Computed values

Crystal & Symmetry & Theory & Result \\
\hline
tetragonal Au3Li2Gd & P4/mmm & PBEsol & volume of the conventional unit cell 104.7 Å³; number of atoms in the cell 6 \\
Hg5S4Se & I-4m2 & RPBE & volume of the conventional unit cell (20 atoms) 587.5 Å³ \\
orthorhombic Cr2Nb2VN5 & Imm2 & MACE-MPA-0 (machine-learned potential) & volume of the conventional unit cell (20 atoms) 190.6 Å³ \\
tetragonal TiFe2Sr3O9 & P4/mmm & r2SCAN+U & volume of the conventional unit cell (15 atoms) 174.0 Å³ \\
trigonal Zn2CaP2 & P-3m1 & r²SCAN & volume of the conventional unit cell 95.15 Å³; number of formula units Z 1 \\
triclinic ZrCa4N4 & P-1 & r²SCAN & volume of the conventional unit cell 305.3 Å³; number of formula units Z 2; volume per atom 16.96 Å³ \\
tetragonal Au2AgNa & P4/mmm & r²SCAN & volume of the conventional unit cell 71.32 Å³; number of formula units Z 1; volume per atom 17.83 Å³ \\
tetragonal ScAgTe2 & P-421m & r2SCAN+rVV10 & volume of the conventional unit cell (8 atoms) 211.1 Å³ \\
TaNb2V3N6 & P-6 & PET-OMat-S (machine-learned potential) & volume of the conventional unit cell (Z = 1) 128.0 Å³ \\
hexagonal AlCa3 & P-6m2 & BEEF-vdW & volume of the conventional unit cell (Z = 1) 144.2 Å³; volume per atom 36.05 Å³ \\
monoclinic auric chloride & P21/c & HSE06 & volume of the conventional unit cell (16 atoms) 536.8 Å³ \\
tetragonal Al2TiLi & I4/mmm & r²SCAN & volume of the conventional unit cell (8 atoms) 128.2 Å³ \\
orthorhombic Zn6Mg2Sr & Immm & r²SCAN & volume of the conventional unit cell (18 atoms) 365.8 Å³; volume per atom 20.32 Å³ \\
rhombohedral In2CoFe4 & R-3m & PBEsol & volume of the conventional unit cell (hexagonal axes, Z = 3) 280.6 Å³ \\
tetragonal potassium chloropalladite & P4/mmm & r²SCAN & volume of the conventional unit cell 203.8 Å³; number of atoms in the cell 7; volume per atom 29.11 Å³ \\
Ca2IrInN & P4/mmm & PBEsol & volume of the conventional unit cell (Z = 1) 96.37 Å³; volume per atom 19.27 Å³ \\
rhombohedral AgTePSe & R3m & SCAN+rVV10 & volume of the conventional unit cell (hexagonal axes) 321.1 Å³; number of atoms in the cell 12 \\
orthorhombic IrVO4 & Cmmm & LDA & volume of the conventional unit cell (Z = 2) 119.5 Å³ \\
HfNbTi2O8 & Pmmm & r²SCAN & volume of the conventional unit cell (12 atoms) 136.1 Å³; volume per atom 11.34 Å³ \\
hexagonal PdNiPt8La2 & P-6m2 & PBEsol & volume of the conventional unit cell (Z = 1) 213.7 Å³ \\
tetragonal PbMg2SiP4 & I-4 & PBEsol & volume of the conventional unit cell (16 atoms) 373.8 Å³ \\
HfZr & P-6m2 & PBEsol & volume of the conventional unit cell 44.00 Å³; number of formula units Z 1; volume per atom 22.00 Å³ \\
tetragonal LaLiS2 & I-4m2 & HSE06 & volume of the conventional unit cell (Z = 4) 351.2 Å³; volume per atom 21.95 Å³ \\
ZnZr4N3 & P63/mmc & r²SCAN & volume of the conventional unit cell (16 atoms) 226.1 Å³ \\